SrMg2PAs (No. 8); r²SCAN; conventional cell volume: 241.1 Å³; number of atoms in the cell: 10
CsSnI2Br perovskite (No. 123); GGA-PBEsol; unit-cell volume (Z = 1): 219.8 Å³
Ti2CO (No. 194); r²SCAN; unit-cell volume (Z = 2): 80.40 Å³
AgAl5 (No. 10); EAM (force field); conventional cell volume: 99.89 Å³; number of atoms in the cell: 6; volume per atom: 16.65 Å³
NaLi3H8N4 (No. 5); GGA-PBEsol; unit cell volume: 282.6 Å³; number of atoms in the cell: 32
CaNi4Zn (No. 187); r²SCAN+rVV10; unit cell volume (Z = 1): 82.26 Å³
8H-ZnS (P63mc); PET-OMAD-S (machine-learned potential); conventional cell volume (16 atoms): 307.6 Å³; volume per atom: 19.22 Å³
RbMgAs (No. 129); PET-OMat-S (machine-learned potential); unit cell volume: 177.7 Å³; number of atoms in the cell: 6
Nb12As3P (Fm-3); PET-MAD-S 1.6 (machine-learned potential); unit cell volume: 1069 Å³; number of formula units Z: 4
Ta4VMo (No. 139); r²SCAN+D3(BJ)-ATM; cell volume: 400.9 Å³; number of formula units Z: 4; volume per atom: 16.71 Å³
SrAg3GaSe4 (No. 52); r²SCAN; unit cell volume: 853.6 Å³; number of atoms in the cell: 36
In2BNP2 (No. 8); PET-OMat-S (machine-learned potential); conventional cell volume (12 atoms): 208.5 Å³; volume per atom: 17.38 Å³
AgCuZnGeS4 (No. 82); HSE; cell volume V (Z = 2): 324.8 Å³; volume per atom: 20.30 Å³
MnMo3Sb4O4F36 (No. 1); r²SCAN+U+rVV10; unit cell volume (48 atoms): 669.6 Å³
La3SnN2 (Pmmn); HSE; conventional cell volume: 306.4 Å³; number of formula units Z: 2
NaBC (P63/mmc); r²SCAN+D3(BJ)-ATM; conventional cell volume (Z = 2): 56.13 Å³